Q: What does r2SCAN give for Pt3Cu2In (Cmmm)?
A: The resistivity–mean free path product along the worst axis is 11.4 ×10⁻¹⁶ Ω m².

Q: What does r2SCAN give for Mg3Ag2Zn2P4 (P-3m1)?
A: The small-sphere absorption in water over the 400–700 nm range is 5.6 μm²/μm³ and the small-sphere absorption in water over the 700–1350 nm range is 1.4 μm²/μm³.

Task: estimate the r2SCAN+rVV10 result for melt-quenched amorphous Si0.56N0.27C0.1H0.07 (mass density 2.392 g cm⁻³) (remark: a learned potential made the glass).
Answer: modulus of elasticity 149.242 GPa, average nearest-neighbor bond length 1.972 Å, formation energy -0.325 eV/atom and scalar pressure -4.118 GPa

Experimentally, SrO (Fm-3m) has a band gap of 5.8 eV.
Q: What does HSE06 give for rock-salt SrO (Fm-3m) (with r2SCAN cell and atomic positions)?
A: The computed band gap is 4.79 eV.

Q: What does r2SCAN give for orthorhombic SrN6 (Fddd)?
A: The number of electrons in occupied 2p states per N atom is 3.3 and the centre of gravity of the occupied N 2p states with respect to the top of the valence band is -4.17 eV.

Task: estimate the r2SCAN result for orthorhombic MoScGe (Pnma).
Answer: G-modulus 85.0 GPa, modulus of elasticity 213 GPa, negative ratio of transverse to axial strain 0.25, density 6.77 g/cm³, bulk modulus B 141 GPa and universal anisotropy index A^U 0.53

Task: estimate the r2SCAN result for orthorhombic CoBaSi2 (Pmmn).
Answer: formation energy -0.46 eV/atom

Task: estimate the HLE16 result for orthorhombic Mg2BaS3 (Immm).
Answer: orientationally averaged effective hole mass (harmonic average) 0.695 m_0